* Nb₆NiIr (Pm3̄, #200): r2SCAN meta-GGA real part of the relative permittivity at 633 nm -6.4, absorptive part ε_2 of the complex permittivity for 633 nm light 38